{"compound": "ScPt9Sn2", "space_group": "#123", "method": "r2SCAN", "energy above the ground-state hull [meV atom⁻¹]": 1, "atomisation energy per atom [eV atom⁻¹]": 5.78, "N(EF) [per eV per atom]": 0.47, "γ_band [mJ/(mol K²)]": 13.3, "crystallographic density Dx [g/cm³]": 17.5, "formation enthalpy with spin-orbit coupling [eV atom⁻¹]": -0.603}
{"compound": "Mn5Te8", "space_group": "#12", "method": "r2SCAN+rVV10", "energy above the ground-state hull [meV atom⁻¹]": 10, "atomisation energy per atom [eV atom⁻¹]": 3.32, "N(EF) [per eV per atom]": 0.37, "γ_band [mJ/(mol K²)]": 11.4, "crystallographic density Dx [g/cm³]": 6.38, "formation enthalpy with spin-orbit coupling [eV atom⁻¹]": -0.447}
{"compound": "Ag2Ni2F7", "space_group": "#227", "method": "r2SCAN+U", "energy above the ground-state hull [meV atom⁻¹]": 1, "N(EF) [per eV per atom]": 0.30, "γ_band [mJ/(mol K²)]": 7.8, "crystallographic density Dx [g/cm³]": 5.66}
{"compound": "Cu6ZnSi", "space_group": "#187", "method": "r2SCAN", "energy above the ground-state hull [meV atom⁻¹]": 11, "atomisation energy per atom [eV atom⁻¹]": 3.76, "N(EF) [per eV per atom]": 0.29, "γ_band [mJ/(mol K²)]": 5.44, "crystallographic density Dx [g/cm³]": 8.41}
{"compound": "TiV2C2", "space_group": "R-3m", "method": "r2SCAN", "energy above the ground-state hull [meV atom⁻¹]": 8, "atomisation energy per atom [eV atom⁻¹]": 6.59, "N(EF) [per eV per atom]": 0.29, "γ_band [mJ/(mol K²)]": 3.45, "crystallographic density Dx [g/cm³]": 5.46}
{"compound": "Mg3Pd2Sn3", "space_group": "#63", "method": "r2SCAN", "energy above the ground-state hull [meV atom⁻¹]": 86, "atomisation energy per atom [eV atom⁻¹]": 3.26, "N(EF) [per eV per atom]": 0.43, "γ_band [mJ/(mol K²)]": 8.16, "crystallographic density Dx [g/cm³]": 6.28, "formation enthalpy with spin-orbit coupling [eV atom⁻¹]": -0.373}
{"compound": "BaSr", "space_group": "#194", "method": "r2SCAN", "energy above the ground-state hull [meV atom⁻¹]": 0.0, "atomisation energy per atom [eV atom⁻¹]": 1.94, "N(EF) [per eV per atom]": 0.79, "γ_band [mJ/(mol K²)]": 3.70, "crystallographic density Dx [g/cm³]": 3.01}
{"compound": "CuInUTe3", "space_group": "Cmcm", "method": "r2SCAN+rVV10", "energy above the ground-state hull [meV atom⁻¹]": 74, "atomisation energy per atom [eV atom⁻¹]": 3.98, "N(EF) [per eV per atom]": 0.33, "γ_band [mJ/(mol K²)]": 4.68, "crystallographic density Dx [g/cm³]": 7.38, "formation enthalpy with spin-orbit coupling [eV atom⁻¹]": -0.584}